compound & symmetry & functional & density of states within about 0.2 eV of the Fermi energy [states/eV per atom] & average Fermi velocity [10⁵ m/s] \\
\hline
orthorhombic WVCSi & Pmm2 & DFT-HSE06 & 0.346 & 3.820 \\